Simulation summary

We ran r2SCAN+U shifted to the HSE06 gap on PbMn(SO4)2 (space group P43212) and found that its threshold energy for direct absorption of 1 per micrometer is 5.69 eV, its calculated blueshift of the absorption onset from the bandgap is 0.04 eV, its threshold energy for direct absorption of 10 per micrometer is 6.53 eV, its optical absorption coefficient for vertical transitions at a wavelength of 589 nm is 0.00 per μm and its theoretical maximum power conversion efficiency of a 0.5 μm thick solar cell from direct absorption is 0.0 %.